Computed values

## cubic HfMnBa2O6 (Fm-3m, cubic)
r²SCAN+U results
electrons per atom (filled shells, O 2p): 5.1
band centre from the valence band top (filled shells, O 2p): -1.94 eV